{"compound": "orthorhombic MgHf2O5(001) surface", "space_group": "Cmcm, No. 63", "system": "5.2 Å film", "method": "DFT (PBEsol)", "computed min. direct gap [eV]": 3.648}
{"compound": "L12 MnNi3", "system": "at 600 K", "method": "r2SCAN meta-GGA", "cubic anharmonic force as a percentage of the harmonic force at classical thermal displacements": 20, "four-phonon percentage of the total scattering rate of heat-carrying phonons": 22, "tunnelling contribution as a percentage of thermal conductivity": 2}
{"compound": "trigonal La3CoGa2O9", "space_group": "P-3m1, No. 164", "method": "r2SCAN+U", "remark": "has imaginary modes; without LO-TO splitting", "maximum zone-center phonon frequency (no LO-TO splitting) [cm^-1]": 804}
{"compound": "rhombohedral CsTlAl2Cl8", "space_group": "R-3, No. 148", "method": "r2SCAN+rVV10", "effective mass of electrons [m_0]": 0.71}
{"compound": "AgAlO2", "space_group": "P63/mmc", "system": "interstitial O", "method": "HSE06 hybrid DFT", "(+/0) charge transition level above the VBM [eV]": 0.51, "donor ionization energy (+/0) [eV]": 2.33, "acceptor ionization energy (0/-) [eV]": 1.78, "(0/-) charge transition level below the CBM [eV]": 1.06, "(-/2-) charge transition level above the VBM [eV]": 2.12, "(-/2-) charge transition level below the CBM [eV]": 0.72}
{"compound": "monoclinic Cs2MnP2Se6", "space_group": "P2_1/c, No. 14", "method": "r2SCAN+rVV10", "electron effective mass at 14° from the a axis [m_0]": 1.0, "me* along b [m_0]": 3.4, "conduction-band effective mass at 14° from the normal to the (001) plane [m_0]": 9.1}
{"compound": "trigonal Fe2Co3Ga(10-10) surface", "space_group": "P-3m1, No. 164", "system": "3.4 Å film", "method": "PBEsol+DMFT", "highest long-lived on-site d-electron moment in the paramagnetic (PM) phase [Bohr magnetons]": 2.736, "largest instantaneous d-electron local moment [Bohr magnetons]": 2.894}
{"compound": "Sc4Pt5In", "space_group": "P4/mmm", "system": "(100) surface, ending in Sc4In over 5 Pt", "method": "r2SCAN meta-GGA", "work function [eV]": 3.57}
{"compound": "Be4TeSe3", "space_group": "Amm2", "method": "r2SCAN+D3(BJ)", "lowest optical-branch frequency at the BZ center (negative for an imaginary mode) [cm^-1]": 32.05, "ε∞ (isotropic average)": 5.734, "orientationally averaged refractive index in the long-wavelength limit": 2.394}
{"compound": "tetragonal Ac2Ti2O5S2", "space_group": "I4/mmm, No. 139", "method": "r2SCAN shifted to the HSE06 gap", "refractive index at 589 nm (E ⊥ c)": 2.49, "index of refraction along c at a wavelength of 589 nm": 2.50}
{"compound": "hexagonal Ba2Ag3Sn6", "space_group": "P-62m, No. 189", "method": "r2SCAN meta-GGA", "Ba 5d partial density of states at the Fermi level per eV per Ba atom": 0.40, "Ag 4d partial density of states at the Fermi level per eV per Ag atom": 0.064, "Sn 5s partial density of states at the Fermi level per eV per Sn atom": 0.076, "Sn 5p partial density of states at the Fermi level per eV per Sn atom": 0.39}
{"compound": "monoclinic SrYO4", "space_group": "C2/m, No. 12", "method": "DFT (PBEsol)", "electronic DOS in a window of about ±0.4 eV centered on the Fermi energy [states/eV per atom]": 0.707, "GH [GPa]": 22.79, "polycrystalline Young's modulus (Hill) [GPa]": 61.74, "highest Gamma-point phonon wavenumber of the calculated cell [cm^-1]": 1036, "Voigt-Reuss-Hill Poisson ratio ν_VRH": 0.354, "longitudinal sound velocity vl (polycrystalline) [km s⁻¹]": 4.666}